Computed values

1. actinium neptunium oxide (Ac2NpO6) (space group Pnnm, no. 58): r²SCAN absolute local spin moment on Np including SOC 0.92 Bohr magnetons, net spin moment μS from a spin-orbit calculation 0.95 μB per formula unit
2. intermetallic FeNi2Pt6 (space group P42/mnm, no. 136): r²SCAN absolute local spin moment on Fe including SOC 3.44 Bohr magnetons, absolute local spin moment on Ni including SOC 0.95 Bohr magnetons, absolute local spin moment on Pt including SOC 0.32 Bohr magnetons, net spin moment μS from a spin-orbit calculation 6.95 μB per formula unit
3. CrV2Te3Se (space group Cm, no. 8): r²SCAN absolute local spin moment on Cr including SOC 3.27 Bohr magnetons, absolute local spin moment on V including SOC 2.25 Bohr magnetons, absolute local spin moment on Te including SOC 0.15 Bohr magnetons, net spin moment μS from a spin-orbit calculation 8.04 μB per formula unit
4. SrBiMn2O6 (space group Cm): r2SCAN+U absolute local spin moment on Mn including SOC 3.12 Bohr magnetons, net spin moment μS from a spin-orbit calculation 6.99 μB per formula unit